| formula | symmetry | system | functional | remark | result |
|---|---|---|---|---|---|
| SrBePF | #129 | - | r2SCAN | - | conduction-band effective mass 0.58 m_e |
| PdGe4 | P4/nbm | - | r2SCAN+rVV10 | - | average Pd Bader charge -0.54 e; average Ge Bader charge 0.13 e |
| C₂₈H₂₂CuF₁₂N₈OP₂ | #5 | - | r2SCAN+rVV10 | - | average F Bader charge -0.83 e |
| ScPtCuZn | #216 | - | r2SCAN | metallic, and in good metals electrons carry most of the heat | Pugh's ratio B/G 4.48; longitudinal sound velocity v_L 4.21 km/s; v_t 1.75 km/s; mean sound velocity v_m 1.98 km/s; Debye temperature (Θ_D) 237 K; minimum phonon thermal conductivity 0.70 W m-1 K-1 |
| KGaTe₂ | #122 | - | r2SCAN+rVV10 | - | E_f -0.79 eV atom⁻¹ |
| BaBiSbO6 | P-31c | at 600 K | r2SCAN | - | a-axis lattice thermal conductivity of a single 100 nm grain 2.5 W m-1 K-1; lattice thermal conductivity along the b axis within a single 100 nm grain 2.5 W m-1 K-1; grain-interior phonon thermal conductivity parallel to c at 100 nm grain size 1.2 W m-1 K-1 |
| tetragonal Ga₂AsP (001) [zincblende (100)] on a cubic BeTe (100) substrate, lattice match 2 | - | - | r2SCAN+rVV10 with dielectric-dependent hybrid r2SCAN band edges | not checked against measurements | valence band offset (Ga₂AsP relative to BeTe) -0.14 eV; conduction band offset (Ga₂AsP relative to BeTe) -1.02 eV |
| Fm-3m Ir2P(100) on P63/mmc WS2(0001) | - | - | r2SCAN+rVV10 | - | shortest interatomic distance across the interface 2.25 angstrom; interface dipole barrier 0.93 eV |
| C₆H₄N₁₀S₂Zn | #15 | free carriers (electrons) | HSE06 + spin-orbit coupling | - | thermoelectric power (TEP) at 600 K with doping of 1e+18 per cubic centimetre -686 μV K⁻¹; thermoelectric power (TEP) at 600 K with doping of 1e+19 per cubic centimetre -488 μV K⁻¹; thermoelectric power (TEP) at 600 K with doping of 1e+20 per cubic centimetre -291 μV K⁻¹; thermoelectric power (TEP) at 600 K with doping of 1e+21 per cubic centimetre -103 μV K⁻¹ |
| La₆CoRh₂Ir | #146 | - | r2SCAN | - | interband part of Im ε(ω) at a photon energy of 3 eV 15; interband part of Im ε(ω) at a photon energy of 5 eV 6.7 |
| Zn3FeSe4 | Pmm2 | - | r2SCANh | - | r²SCANh bandgap E_g 2.05 eV; E_g,dir − E_g (r2SCANh) 0.08 eV |
| La2PdO4 | P4/ncc | - | r2SCAN | - | vibrational free energy F_vib at T = 50 K 51 meV/atom; vibrational free energy F_vib at T = 100 K 49 meV/atom; vibrational free energy F_vib at T = 200 K 36 meV/atom; vibrational free energy F_vib at T = 298 K 15 meV/atom; vibrational free energy F_vib at T = 600 K -90 meV/atom; vibrational free energy F_vib at T = 1000 K -286 meV/atom |